Calculated properties

tetragonal Mn₂W [I4/mmm, #139] | r2SCAN+rVV10 | cell volume (6 atoms): 83.63 Å³ | volume per atom: 13.94 Å³
orthorhombic CdHgBe₃Se₅ [Imm2, #44] | MACE-MPA-0+D3(BJ) (machine-learned potential) | cell volume (20 atoms): 421.5 Å³
trigonal TaW₄MoAs₆ [P3m1, #156] | r2SCAN meta-GGA | cell volume: 212.9 Å³ | number of formula units Z: 1
rhombohedral Ge₂Se₃ [R3̄m, #166] | HSE06+D3 | cell volume (hexagonal axes): 312.9 Å³ | number of atoms in the cell: 15 | volume per atom: 20.86 Å³
rhombohedral GaAl₆P₄As₃ [R3m, #160] | PET-OMat-S (machine-learned potential) | cell volume (hexagonal axes): 923.4 Å³ | number of atoms in the cell: 42
A15 Zr₃Au | BEEF-vdW | cell volume: 170.0 Å³ | number of formula units Z: 2
cubic MnCoGa₈ [Pm3̄m, #221] | r2SCAN meta-GGA | cell volume (Z = 1): 170.3 Å³
Tl2Ba2CaCu2O8 [I4/mmm] | r2SCANh | cell volume: 443.1 Å³ | number of formula units Z: 2
Cd3STe2 [Imm2] | Stillinger-Weber (force field) | cell volume: 367.9 Å³ | number of atoms in the cell: 12
hexagonal AlNbO₃ [P6̄m2, #187] | r2SCAN meta-GGA | cell volume (Z = 1): 50.75 Å³
orthorhombic K₈AgAuBr₆ [Immm, #71] | PET-OMAD-S (machine-learned potential) | cell volume (Z = 2): 1151 Å³ | volume per atom: 35.97 Å³
rhombohedral Sc₅Hf₃C₈ [R3̄m, #166] | SevenNet-l3i5 (machine-learned potential) | cell volume (hexagonal axes): 610.5 Å³ | number of formula units Z: 3
orthorhombic CsSrTiF₆ [Imma, #74] | r2SCAN+U | cell volume (Z = 4): 648.4 Å³ | volume per atom: 18.01 Å³
InAl3P4 [I-42m] | GGA-PBEsol | cell volume (16 atoms): 344.6 Å³
monoclinic ordered GaGeTe₀.₇₅S₀.₂₅ [Pm, #6] | PET-OMat-S+D3(BJ) (machine-learned potential) | cell volume: 316.7 Å³ | number of atoms in the cell: 12
monoclinic HfMoTi₂O₈ [C2/m, #12] | GGA-PBEsol | cell volume: 265.3 Å³ | number of formula units Z: 2 | volume per atom: 11.05 Å³